Simulation summary

## Rb2MgIBr3 (Immm)
PBEsol results
unit-cell volume (14 atoms): 513.7 Å³
volume per atom: 36.69 Å³

## Cs2LiAgThO4 (Cm)
r2SCAN results
volume of the unit cell (Z = 2): 344.2 Å³

## VSeSH (Pm)
rev-vdW-DF2 results
cell volume V: 113.1 Å³
number of atoms in the cell: 8

## ZrTiIn2 (P4/mmm)
r2SCAN results
cell volume V: 82.64 Å³
number of formula units Z: 1

## Sr2SnTiO6 (Pmm2)
r2SCAN results
unit cell volume: 127.2 Å³
number of formula units Z: 1

## 1T-TaS2
SCAN+rVV10 results
volume of the unit cell: 57.68 Å³
number of atoms in the cell: 3
volume per atom: 19.23 Å³

## ZrSi3C2Ge2 (P3m1)
rev-vdW-DF2 results
unit cell volume: 124.8 Å³
number of formula units Z: 1
volume per atom: 15.60 Å³

## Al2PBi (R-3m)
r2SCAN results
volume of the unit cell (hexagonal axes): 249.0 Å³
number of formula units Z: 3
volume per atom: 20.75 Å³

## Au3Zn (P-6m2)
HSE12s results
cell volume V: 67.59 Å³
number of atoms in the cell: 4

## Nb3V3Sn2 (R32)
MACE-MPA-0 (machine-learned potential) results
conventional cell volume (hexagonal axes, Z = 3): 418.0 Å³
volume per atom: 17.41 Å³

## ZrTiVN3 (P3m1)
MACE-MPA-0 (machine-learned potential) results
unit cell volume (6 atoms): 60.74 Å³

## MgGa2S4 (C2/c)
r2SCAN+D3 results
volume of the conventional unit cell: 1730 Å³
number of formula units Z: 12

## ordered Cd0.5Hg0.5S0.25Se0.75 (P3m1)
PBEsol results
volume of the unit cell (8 atoms): 222.1 Å³
volume per atom: 27.76 Å³

## Co4Fe2InGe (P4/nmm)
PBE results
volume of the unit cell (16 atoms): 201.5 Å³

## AtBr2Cl (Cmc2_1)
LDA results
remark: doubtful: it relaxed to a cell whose proportions differ from the given one's by over 8%
conventional cell volume (16 atoms): 494.4 Å³

## SrY4Zn5 (P4/mmm)
r2SCAN results
volume of the unit cell (10 atoms): 237.4 Å³

## Cs2HgS (Fm-3m)
PBE results
unit cell volume (Z = 4): 630.4 Å³

## TiPd4AlI2 (Imm2)
PBE+D3(BJ) results
cell volume (Z = 2): 319.9 Å³

## Ba2Pt3HgSn4 (P-4m2)
r2SCAN+D3(BJ)+SOC results
cell volume (10 atoms): 246.4 Å³
volume per atom: 24.64 Å³

## SiSn (Pmma)
LDA results
volume of the conventional unit cell: 102.6 Å³
number of formula units Z: 2

## ordered BaYSb0.5As0.5 (Cmcm)
r2SCAN results
unit cell volume (24 atoms): 815.7 Å³
volume per atom: 33.99 Å³

## ordered CuSn0.5Ge0.5P2 (I-4)
HSE06 results
unit cell volume: 318.9 Å³
number of atoms in the cell: 16

## SrTa2Nb2O6 (P4/mmm)
r2SCAN results
volume of the unit cell: 139.8 Å³
number of formula units Z: 1
volume per atom: 12.71 Å³

## ZnO (F-43m)
PBE results
conventional cell volume: 98.53 Å³
number of atoms in the cell: 8

## LaMgCo2Ni2 (Imm2)
r2SCAN results
conventional cell volume (12 atoms): 182.0 Å³

## Ti2Rh3Au (P2/m)
HISS results
volume of the unit cell (Z = 1): 86.69 Å³

## SiB2O5 (C2)
r2SCAN+rVV10 results
unit cell volume (Z = 2): 219.8 Å³
volume per atom: 13.74 Å³

## HgMg2S2Se (P3m1)
MACE-MPA-0 (machine-learned potential) results
unit cell volume (6 atoms): 154.6 Å³

## Mo3AlNi2 (P3m1)
PBEsol results
unit-cell volume (6 atoms): 82.37 Å³
volume per atom: 13.73 Å³

## Gd2ZrPt5Se (I4/mmm)
r2SCAN results
unit-cell volume: 701.3 Å³
number of formula units Z: 4

## RhAgCu2 (Pmm2)
PBEsol results
unit cell volume: 53.79 Å³
number of formula units Z: 1
volume per atom: 13.45 Å³

## face-centered cubic Cu
RPBE results
unit cell volume: 49.55 Å³
number of atoms in the cell: 4